At the r2SCAN+U level, Ba2Cu2RhO6 (C2/m) shows an electrons per atom (filled shells, Ba 5p) of 5.9, a band centre from the valence band top (filled shells, Ba 5p) of -11.79 eV, an electrons per atom (filled shells, Cu 3d) of 9.3, a band centre from the valence band top (filled shells, Cu 3d) of -3.96 eV, an electrons per atom (filled shells, Rh 4d) of 6.9 and a band centre from the valence band top (filled shells, Rh 4d) of -3.69 eV.